Calculated properties

Boltzmann equation in r²SCAN, with Cu's mass set to 250 gives CuNbMoTe4 (space group Pbcm) (temperature: 300, mass of: Cu, mass: 250.0) a relative coherence contribution to the lattice thermal conductivity at room temperature (BTE, r2SCAN, one element's mass changed) of 1.61 %, a four-phonon contribution to the total scattering rate of heat-carrying phonons at room temperature with one element's mass modified (BTE, r2SCAN) of 4.2 %, a phonon mean free path at 50% cumulative lattice thermal conductivity at room temperature (BTE, r2SCAN, one element's mass changed) of 175.3 nm, a κL along a at room temperature (BTE, r2SCAN, one element's mass modified) of 5.25 W/mK, a r2SCAN lattice thermal conductivity κ_lat in the b direction at room temperature from the Boltzmann transport equation with one element's mass altered of 3.02 W/mK and a lattice thermal conductivity along the c axis at room temperature (BTE, r2SCAN, one element's mass modified) of 5.33 W/mK.
Boltzmann equation in r²SCAN+rVV10, with Ag's mass set to 6.9 predicts that AgGaTe2 (space group I-42d) (temperature: 300, mass of: Ag, mass: 6.9) has a relative coherence contribution to the lattice thermal conductivity at room temperature (BTE, r2SCAN, one element's mass changed) of 2.65 %, a four-phonon contribution to the total scattering rate of heat-carrying phonons at room temperature with one element's mass modified (BTE, r2SCAN) of 25.5 %, a phonon mean free path at 50% cumulative lattice thermal conductivity at room temperature (BTE, r2SCAN, one element's mass changed) of 42.6 nm, a κL along a at room temperature (BTE, r2SCAN, one element's mass modified) of 3.53 W/mK, a r2SCAN lattice thermal conductivity κ_lat in the b direction at room temperature from the Boltzmann transport equation with one element's mass altered of 3.53 W/mK and a lattice thermal conductivity along the c axis at room temperature (BTE, r2SCAN, one element's mass modified) of 3.10 W/mK.